Computed values

Crystal  Space group  System  Functional  Result
V5NiPt4  P4/mmm  -  DFT (r2SCAN)  nearest-neighbour V–Ni distance 2.56 Å; shortest Pt–Pt distance 2.69 Å; shortest V–V distance 2.69 Å
Ir3CoCa2  No. 166  -  r²SCAN with spin–orbit coupling  MCA constant -5.88 MJ/m³; MAE -3.8 meV per magnetic atom; magnetization due to electron spin 0.20 T
TiHfS4  No. 82  -  DFT-PBEsol  calculated direct gap Eg,dir 2.008 eV
MgCaSrAsP  No. 36  -  r²SCAN+rVV10  K/G 1.41; longitudinal speed of sound 5.30 km s⁻¹; transverse elastic wave velocity vt 3.19 km s⁻¹; vm 3.53 km s⁻¹; Debye temperature 358 K; minimum lattice thermal conductivity κ_min 0.75 W m-1 K-1
NiNa2O2  No. 164  -  PBEsol+U  total magnetic moment per atom 0.38 μ_B/atom
Ba8P4OF2  No. 139  -  r²SCAN+rVV10 shifted to the HSE06 gap  refractive index perpendicular to the c axis at 589 nm 2.91; index of refraction for c-polarized light (589 nm) 2.90
PtTl2Br2Cl4  No. 139  -  r²SCAN+rVV10  energy above the hull (EAH) 3 meV atom⁻¹; atomization energy per atom 3.04 eV atom⁻¹; crystallographic density Dx 6.26 g/cm³; heat of formation with spin-orbit effects included -0.883 eV atom⁻¹
VNiRbO4  No. 148  -  r²SCAN+U shifted to the HSE06 gap  direct optical absorption onset E_onset at 1 μm⁻¹ 4.17 eV; calculated absorption onset relative to the band gap 0.00 eV; direct optical absorption onset E_onset at 10 μm⁻¹ 4.53 eV; α_dir(589 nm) 0.00 per μm; η_max of an ideal 0.5 μm thick solar cell (direct transitions only) 0.0 %
Cr3TeO8  No. 186  -  r²SCAN+U  number of 2p electrons per oxygen atom in filled states 4.9; occupied O 2p band center relative to the valence band maximum -3.64 eV
eta-MgZn2  P63/mmc  -  DFT (r2SCAN)  intermediate principal plasma energy normalized to the largest 1; solar absorptance of a flat surface 23 %; luminous transmittance in daylight (10 nm film) 10 %; quasi-static Q_LSPR (−ε1/ε2) at 800 nm 0.35; power reflection coefficient at 800 nm 74 %; polarization-dependent reflectance difference (800 nm) 8 points
HfBaSi3O9  No. 188  CB electrons  HSE06 with spin–orbit coupling  absolute Seebeck coefficient S(T = 900 K) at doping level N = 1e+18 cm⁻³ -620 μV K⁻¹; absolute Seebeck coefficient S(T = 900 K) at doping level N = 1e+19 cm⁻³ -424 μV K⁻¹; absolute Seebeck coefficient S(T = 900 K) at doping level N = 1e+20 cm⁻³ -242 μV K⁻¹; absolute Seebeck coefficient S(T = 900 K) at doping level N = 1e+21 cm⁻³ -121 μV K⁻¹
TiCe3Sb5  No. 193  -  r²SCAN+rVV10  ⟨q_Bader⟩(Ce) 1.43 e; ⟨q_Bader⟩(Ti) 1.24 e; ⟨q_Bader⟩(Sb) -1.11 e
Ir2La2Ge2C  No. 12  -  DFT (r2SCAN)  nearest-neighbour Ir–C distance 1.88 Å; nearest-neighbour Ir–Ge distance 2.50 Å; nearest-neighbour La–C distance 2.80 Å
InGaN2  Pmc21  (010) surface, ending in InN over Ga, from the bulk band edges  DFT (r2SCAN)  E_vac − E_CBM 4.44 eV
In2GaAl2N5  R3m  +1% uniaxial strain along [1-100]  DFT (r2SCAN)  unit-cell parameter a 3.297 Å; lattice constant c 40.63 Å; crystallographic density Dx 5.551 g/cm³; mean nearest-neighbor separation 1.949 Å; minimum distance from Ga to its nearest neighbors 1.951 Å; largest Ga–ligand distance in the first coordination shell 2.004 Å
scandium(III) telluride  Fddd  samarium on the scandium site, site 16g at 0.12 0.12 0.37, in the growth that favours it most  r²SCAN+rVV10 with HSE06 band edges  formation energy (charge 0, Fermi level at VBM) 0.31 eV